DFT results

Task: estimate the r2SCAN with HSE06 band edges result for the Al2O3/crystalline Ag3Ni interface, interfacial oxygen 4.5 nm⁻² (remark: a learned potential made the glass; doubtful).
Answer: Schottky barrier height for holes 2.637 eV

Q: What does HSE06 fit to orders give for Ba2VO4 (P21/c) (transition: Curie)?
A: The Weiss temperature θ from exchange constants fitted to HSE06 spin-configuration energies is -1 K.

Q: What does GGA-PBEsol give for orthorhombic NbTi3Si4 (Pmm2, orthorhombic) (remark: without LO-TO splitting)?
A: The top zone-centre optical mode is 422 cm-1.

Task: estimate the r²SCAN result for monoclinic La4Cu2Sn5 (C2/m, monoclinic).
Answer: nearest-neighbour bond length d(Cu–Sn) 2.65 Å and nearest-neighbour bond length d(La–Sn) 3.25 Å

Q: What does r²SCAN give for hexagonal BaSrIn2Sn2 (P63/mmc, hexagonal)?
A: The interband ε2 at 3 eV is 13 and the interband ε2 at 5 eV is 6.2.

Task: estimate the r2SCAN+rVV10 result for triclinic C10H11BrN3O3Re (P-1, triclinic).
Answer: nearest-neighbour bond length d(N–H) 1.02 Å, nearest-neighbour bond length d(C–H) 1.08 Å, nearest-neighbour bond length d(C–N) 1.15 Å, nearest-neighbour bond length d(C–O) 1.15 Å, nearest-neighbour bond length d(Re–C) 1.89 Å and nearest-neighbour bond length d(H–Br) 2.59 Å

Q: What does rMS-RPBEl give for a neutral Ir interstitial in Sr2ScIr4Ge3 (P-4m2) (30-atom cell)?
A: The D(E) averaged from about 0.4 eV below to about 0.4 eV above EF is 0.426 states/eV per atom.

Task: estimate the r²SCAN result for tetragonal Pd4Au3Pb (I4/mmm, tetragonal).
Answer: plasma frequency ωp 5.29 eV, root-mean-square Fermi velocity 6.93 ×10⁵ m/s, resistivity–mean free path product (ρλ) 12.9 ×10⁻¹⁶ Ω m², min. plasma freq. 5.04 eV, Drude plasma energy (maximum over directions) 5.76 eV and ρλ product along the best axis 11.7 ×10⁻¹⁶ Ω m²

Task: estimate the r²SCAN result for Rh4Cu3 (I4/mmm).
Answer: dNN(Cu–Cu) 2.48 Å, nearest-neighbour bond length d(Rh–Cu) 2.62 Å and dNN(Rh–Rh) 2.63 Å

Q: What does r²SCAN give for Pd2In2Sn (Pmmn)?
A: The C11 is 143 GPa, the C12 is 73.4 GPa, the C13 is 82.0 GPa, the C22 is 147 GPa, the C23 is 79.5 GPa and the C33 is 139 GPa.

Task: estimate the r2SCAN with HSE06 band edges result for Al on the C site in antifluorite dimagnesium carbide (optimal growth conditions for forming the defect).
Answer: ΔEf(q = +3) with the Fermi energy at the VBM 3.25 eV, ΔEf(q = +2) with the Fermi energy at the VBM 3.07 eV, ΔEf(q = +1) with the Fermi energy at the VBM 3.54 eV, ΔEf(q = 0) with the Fermi energy at the VBM 4.37 eV and ΔEf(q = -1) with the Fermi energy at the VBM 5.53 eV

Task: estimate the HSE result for RbMgAlH6 (Imma).
Answer: computed energy band gap 4.20 eV

Task: estimate the r2SCAN+rVV10 result for monoclinic LiGe2Te3 (C2/m, monoclinic).
Answer: net magnetic moment μ 0.00 μ_B/atom

Task: estimate the r²SCAN result for orthorhombic Mo2MnB2 (Immm, orthorhombic).
Answer: net magnetic moment μ 0.44 μ_B/atom

Q: What does r²SCAN give for hexagonal sodium sulfide (Na2S) (P63/mmc, hexagonal)?
A: The energy above the convex hull is 97 meV atom⁻¹, the E_coh is 2.88 eV/atom and the volumetric mass density is 2.15 g cm⁻³.
As measured, Na2S (Fm-3m) has a cohesive energy of 2.94 eV per atom (heats of formation) and a density of 1.856 g/cm³ (293 K).

Task: estimate the r²SCAN result for the (0 1 0) facet of orthorhombic YWN3 (Pmc21, orthorhombic) (17.7 Å slab).
Answer: E_vac − E_VBM 5.03 eV

Q: What does r²SCAN give for orthorhombic Y6CuAg5 (Immm, orthorhombic)?
A: The C44 is 33.9 GPa, the C55 is 25.6 GPa and the C66 is 33.9 GPa.

Task: estimate the r2SCAN+rVV10 result for orthorhombic ordered Ba0.75Sr0.25S (Cmmm, orthorhombic).
Answer: vibrational Helmholtz energy A_vib at 50 K 25 meV atom⁻¹, vibrational Helmholtz energy A_vib at 100 K 20 meV atom⁻¹, vibrational Helmholtz energy A_vib at 200 K -2 meV atom⁻¹, vibrational Helmholtz energy A_vib at 298 K -36 meV atom⁻¹, vibrational Helmholtz energy A_vib at 600 K -184 meV atom⁻¹ and vibrational Helmholtz energy A_vib at 1000 K -440 meV atom⁻¹

Task: estimate the HSE result for the (1 0 0) facet of monoclinic PbS3 (P21/m, monoclinic) (outermost layer Pb, subsurface S, from the bulk band edges).
Answer: surface electron affinity 4.31 eV

Task: estimate the SCAN result for trigonal AlBNP (P3m1, trigonal) (-3% strain along the [1-100] axis, no transverse cell relaxation).
Answer: computed energy band gap 1.26 eV

Task: estimate the r²SCAN result for YFeAl2 (Cmcm).
Answer: G 51 GPa and Young's modulus (Y) 128 GPa

Task: estimate the HSE06+D3 result for monoclinic In3GaAl2Te6 (Cm, monoclinic).
Answer: average bond length from Ga to its 4 closest atoms 2.683 Å and average bond length from In to its 4 closest atoms 2.799 Å

Task: estimate the r²SCAN result for tetragonal SrMg6Ag2 (P4/mmm, tetragonal).
Answer: mean Bader charge on strontium atoms 1.38 e, mean Bader charge on magnesium atoms 0.49 e and mean Bader charge on silver atoms -2.17 e

Task: estimate the r²SCAN result for Pt4Cu3Ge (Im-3m).
Answer: V/N 13.7 Å^3/atom